{"compound": "HgSrF4", "space_group": "P4/mmm, no. 123", "method": "r²SCAN", "electron density of states mass [m_e]": 0.53, "effective density of conduction states at 300 K [per cm³]": 9.8e+18, "hole mass [m_e]": 4.1, "hole density of states mass [m_e]": 5.8, "effective density of valence states at 300 K [per cm³]": 3.5e+20, "distance to the next valence band [eV]": 0.00}
{"compound": "Ru2TaLa", "space_group": "P4/mmm, no. 123", "method": "r²SCAN", "permittivity at 633 nm (ε1)": -0.70, "permittivity at 633 nm (ε2)": 25}
{"compound": "rock-salt CaO", "space_group": "Fm-3m", "experiment": "longitudinal speed of sound 7.945 km/s (lime, polycrystal, 298 K, 98% dense, ultrasonic interferometry), transverse speed of sound 4.88 km/s (rock salt, polycrystal), Debye temperature 674.4 K (rock salt, 298 K, from elastic constants, Hill average, pulse ultrasonics)", "method": "PBEsol", "longitudinal speed of sound [km/s]": 8.04, "transverse speed of sound [km/s]": 4.83, "Debye temperature [K]": 667}
{"compound": "AgCu", "space_group": "Pm-3m", "method": "WC", "formation energy [eV per atom]": 0.12}
{"compound": "Nb6SbTe", "space_group": "Pm-3, no. 200", "method": "r²SCAN", "interband ε2 (3 eV)": 24, "interband ε2 (5 eV)": 8.9}
{"compound": "BiCaO2Br", "space_group": "C2/m, no. 12", "method": "HSE06", "computed smallest direct gap [eV]": 3.268}
{"compound": "Ir6MoV", "space_group": "Fm-3m, no. 225", "method": "PET-OMAD-S (machine-learned potential)", "transverse speed of sound in a polycrystal [km/s]": 3.359, "elastic Debye temperature [K]": 460.5}
{"compound": "Ir (001) in contact with MgTiO3 (0001) (ilmenite type)", "method": "r2SCAN+rVV10", "spacing [Å]": 2.31}
{"compound": "Mg17AgZn11", "space_group": "Cm", "method": "r²SCAN", "plasma frequency [eV]": 4.27, "rms Fermi velocity [×10⁵ m/s]": 6.29, "resistivity times mean free path [×10⁻¹⁶ Ω m²]": 18.4, "lowest plasma frequency [eV]": 4.21, "highest plasma frequency [eV]": 4.36, "resistivity times mean free path along best axis [×10⁻¹⁶ Ω m²]": 17.7}
{"compound": "YHBr2", "space_group": "R3m, no. 160", "method": "r2SCAN+rVV10", "formation energy [eV per atom]": -1.76}
{"compound": "KV(SO4)2", "space_group": "R-3", "system": "at 300 K", "method": "r2SCAN+U", "median speed (heat carriers along the worst direction) [km/s]": 1.4, "median lifetime (heat carriers along the worst direction) [ps]": 3.0}
{"compound": "TaMgLaCaO6", "space_group": "Pc, no. 7", "method": "HSE06", "electronic permittivity": 3.94, "refractive index": 1.99, "birefringence": 0.025, "reflectance below the gap": 0.109, "electronic polarisability [Å³ per formula unit]": 14.6}
{"compound": "Ni2Fr3F7", "space_group": "I4/mmm, no. 139", "method": "r2SCAN+U", "Neel temperature [K]": 77, "mean field temperature [K]": 144, "Curie Weiss temperature [K]": -150, "magnon bandwidth [meV]": 37, "fastest magnon speed [km/s]": 16}
{"compound": "petedunnite (ZnCaSi2O6)", "system": "F_O center, Wyckoff site 8f, x = 0.14, y = 0.25, z = 0.68, optimal growth conditions for forming this defect", "method": "r2SCAN with HSE06 band edges", "formation energy with Fermi level at valence band top (charge +1) [eV]": -2.44, "formation energy with Fermi level at valence band top (charge -1) [eV]": 7.81}
{"compound": "InZnCaBr5", "space_group": "C2/c, no. 15", "method": "r2SCAN+rVV10", "mean Bader basin volume (Ca) [Å³]": 13.8, "mean Bader basin volume (Zn) [Å³]": 13.8, "mean Bader basin volume (In) [Å³]": 32.7, "mean Bader basin volume (Br) [Å³]": 40.0}
{"compound": "Al3Zr3C5", "space_group": "P63/mmc, no. 194", "system": "wavelength: 555, thickness: 200", "method": "PBEsol, for the best-conducting or the mean polarisation", "energy of the lowest plasmon for the best-conducting or the mean polarisation [eV]": 0.95, "photon energy at which transitions between bands give an ε2 of 1 for the best-conducting or the mean polarisation [eV]": 0.99}
{"compound": "Zn2RhIr2Y3Mg(010) surface", "space_group": "Amm2, no. 38", "system": "12.3-Å-thick slab", "method": "r²SCAN", "surface energy [J/m²]": 1.50}
{"compound": "GaBiNa2Br6", "space_group": "R3, no. 146", "method": "r2SCAN shifted to the HSE06 gap with spin–orbit coupling", "computed onset above band gap [eV]": 0.06, "onset of direct absorption at 10 per μm [eV]": 2.37, "direct absorption at 589 nm [per μm]": 3.3, "efficiency of an ideal solar cell 0.5 μm thick by direct absorption [%]": 24.7}
{"compound": "YBS3O12", "space_group": "C2/c", "system": "Zr on Y's site", "method": "r2SCAN with HSE06 band edges", "unpaired electrons (charge +1)": 0.00, "unpaired electrons (charge 0)": 1}
{"compound": "GaPtTi6", "space_group": "Pm-3, no. 200", "method": "r²SCAN", "field gradient Vzz (Ti) [×10²¹ V/m²]": -3.97, "field gradient's asymmetry (Ti)": 0.87, "quadrupole coupling size (Ti) [MHz]": 23.7, "highest NQR line (Ti) [MHz]": 4.66, "field gradient Vzz (Pt) [×10²¹ V/m²]": 0.00, "field gradient Vzz (Ga) [×10²¹ V/m²]": 0.00}
{"compound": "Pt4PdMgSb", "space_group": "P4/mmm, no. 123", "method": "r²SCAN", "nearest neighbours (Pt–Sb) [Å]": 2.68, "nearest neighbours (Mg–Pt) [Å]": 2.79, "nearest neighbours (Pd–Pt) [Å]": 2.79}
{"compound": "amorphous 37.6La2O3-33.3Al2O3-29.1SiO2 (mol%)", "method": "a learned potential", "density [g/cm³]": 4.534, "number density [atoms/nm³]": 69.332, "mean coordination of the cations": 5.439}
{"compound": "Im-3m W (110)/I-42d ZnSnSb2 (110)", "method": "r2SCAN+rVV10 with HSE06 band edges", "remark": "this method failed a lab check: a barrier's change between two metals on one substrate", "electron barrier [eV]": 0.12, "hole barrier [eV]": 0.24}
{"compound": "PbSnBa2O6", "space_group": "Fm-3m, no. 225", "method": "LDA", "elastic Debye temperature [K]": 455.5}